Task: estimate the r2SCAN+rVV10 result for zirconium(I) chloride [P-3m1, No. 164].
Answer: magnetic moment 0.1 μB/formula unit

Task: estimate the r2SCAN+U result for NiReF6 [Pn-3, No. 201].
Answer: magnetic moment 1.00 μB/formula unit

Task: estimate the RPBE result for ilmenite NiTiO3 [R-3] (remark: in its own antiferromagnetic order).
Answer: total magnetization 0.00 μB per formula unit

Q: What does r2SCAN+rVV10 give for lead metagermanate [R-3, No. 148]?
A: The net moment is 0.00 μB/formula unit.

Task: estimate the r2SCAN+rVV10 result for rock-salt zirconium(IV) carbide [Fm-3m, No. 225].
Answer: total magnetic moment 0.00 μB/formula unit

Task: estimate the r²SCAN result for MgZn2CrN4 [I-42m].
Answer: magnetic moment per formula unit 0.00 μB

Q: What does r2SCAN+rVV10 give for La5Ni2PtGa2Si3BrF [P-3m1, No. 164]?
A: The total spin moment per formula unit is 0.00 μB.

Q: What does r2SCAN+SOC give for lead ferrotantalate [P4/mmm, No. 123] (remark: not the ground state)?
A: The total magnetic moment is 4.84 μB per formula unit.

Task: estimate the r²SCAN result for WRu3Si2 [P21/m, No. 11].
Answer: magnetic moment 0.00 μB/formula unit

Task: estimate the r²SCAN result for Rb2Mn3Te4 [Ibam, No. 72].
Answer: magnetic moment 0.00 μB per formula unit

Q: What does r2SCAN+rVV10 give for lead tungsten oxide [I41/amd, No. 141]?
A: The net moment m per formula unit is 0.00 μ_B.

Task: estimate the r²SCAN result for Re2S3Te [P3m1] (remark: another spin order may be lower).
Answer: net magnetic moment 0.83 μB/formula unit

Q: What does HSEsol give for Cr3NbHf2N6 [P3m1] (remark: another spin order may be lower)?
A: The net moment is 7.40 μB/formula unit.

Q: What does r²SCAN give for Ac2Sb3S2 [Cmcm, No. 63]?
A: The total magnetic moment is 0.00 μB/formula unit.

Q: What does r2SCANh give for NaAg7B24O40 [P1, No. 1]?
A: The magnetic moment per formula unit is 0.00 μB.

Task: estimate the r²SCAN result for ScZr2 [P63/mmc, No. 194].
Answer: magnetic moment 0.00 μB per formula unit

Q: What does r2SCAN+U give for BiCrAsO6 [C2, No. 5]?
A: The magnetic moment per formula unit is 0.00 μB.

Task: estimate the r²SCAN result for AlTiBO5 [P21, No. 4].
Answer: magnetic moment per formula unit 0.00 μB

Q: What does r²SCAN give for Fe2Ni3Al [P4/mmm, No. 123]?
A: The total magnetic moment per formula unit is 7.34 μB.

Q: What does r2SCAN+rVV10 give for K4VI6 [Im-3m, No. 229]?
A: The net moment is 0.00 μB/formula unit.

Q: What does MS2 give for monoclinic purple tungsten oxide?
A: The total magnetic moment is 0.00 μB per formula unit.

Q: What does r2SCAN+rVV10 give for Mg2VSe4F [Pm, No. 6] (remark: the magnetic order is undecided)?
A: The total magnetic moment per formula unit is 1.75 μB.

Task: estimate the r²SCAN result for B2 CoFe.
Answer: magnetic moment 4.84 μB/formula unit

Q: What does r²SCAN give for CaBiO3 [P3, No. 143]?
A: The net magnetic moment is 0.00 μB per formula unit.

Q: What does PBE give for Fe2CoRh [Fm-3m, No. 225]?
A: The net moment m per formula unit is 8.69 μ_B.

Task: estimate the PBE result for LaBiCu2S4 [P21, No. 4].
Answer: magnetic moment 0.00 μB/formula unit

Q: What does r²SCAN give for K4B10O15(OH)4 [C2/c, No. 15]?
A: The net moment per formula unit is 0.00 μB.

Q: What does LDA give for Zr2VN3 [Immm] (remark: other calculations of this phase find no net moment)?
A: The total magnetic moment per formula unit is 0.86 μB.

Task: estimate the r²SCAN result for NdCu3Ni4O12 [Immm, No. 71] (remark: 4f moments left out).
Answer: net magnetic moment 2.0 μB per formula unit

Task: estimate the r2SCAN+rVV10 result for K2MgB3P5 [P21].
Answer: magnetic moment 0.00 μB/formula unit

Q: What does r²SCAN give for ZrMoN2 [P63/mmc, No. 194]?
A: The magnetic moment per formula unit is 0.00 μB.

Q: What does r2SCAN+rVV10 give for Nb4C2PCl2 [R3m, No. 160]?
A: The net magnetic moment is 0.00 μB per formula unit.